{"compound": "Pt7Au", "space_group": "Fm-3m", "method": "r²SCAN", "formation enthalpy [eV per atom]": 0.03}